r²SCAN with HSE06 band edges gives interstitial O in Ba2AlNbO6 [Fm-3m] a charge-state transition level (2-/-) referenced to the VBM of 3.55 eV and a charge-state transition level (2-/-) under the CBM of 0.94 eV.
r2SCAN meta-GGA predicts that Ba2Ga3Si [Fmmm] has an average interband contribution to Im(ε) in the 800–2500 nm range of 11.